First-principles data

Compound, Space group, Case, Functional, PBEsol energy relative to the mixture of competing phases [meV atom⁻¹]
Li₃Cu₂SbO₆, #12, compare: mixture, PBEsol against the same mixture, 57
NaCo(CO3)2, R-3, compare: mixture, PBEsol against the same mixture, -18
TlHgF3, Pm-3m, compare: mixture, PBEsol against the same mixture, 64
NdTbO₃, #156, compare: mixture, PBEsol against the same mixture, 27